First-principles data

With PET-MAD-S 1.6 (machine-learned potential), we obtain for La2PoTe (P4/mmm) an energy of mixing from LaPo and LaTe in the Fm-3m structure of 18.27 meV/atom.